Simulation summary

When Bi1 Li1 Te1 Th1 (space group #164) is calculated with r2SCAN+D4, the unit cell volume (8 atoms) is 264.2 Å³.
When Al(CH4ON2)(CH4PO3N2)(CH5PO3N2)2(OH)2 (space group #1) is calculated with HSE06+D3, the unit cell volume is 464.2 Å³, the number of atoms in the cell is 48 and the volume per atom is 9.670 Å³.
We ran r2SCAN+U on Np1 O6 Sr2 U1 (space group #14) and found that its unit cell volume (Z = 2) is 320.6 Å³.
When C4 Nb2 W1 Zr1 (space group #160) is calculated with PET-OMAD-S (machine-learned potential), the unit cell volume (hexagonal axes, 24 atoms) is 268.1 Å³.